First-principles data

Sc in place of Ni at the interface of NiSi2(001) on Si(001), 1.69×10¹⁴ per cm² by r²SCAN (remark: another sort of site lies lower; the Fermi level reaches a band edge; a lone dopant may differ; an idealized interface; this method failed its lab check) -> shift of the electron barrier (doped less clean) -0.22 eV
ZnPt6Co (P4/mmm, No. 123) by r²SCAN -> unscreened plasma energy of free electrons 5.95 eV, least unscreened plasma energy over polarisations 5.44 eV, plasmonic quality −ε1/ε2 at 633 nm 0.58, sunlight absorbed by an opaque piece 29 %, daylight through a 10 nm film 17 %, width of hyperbolic range 0.00 eV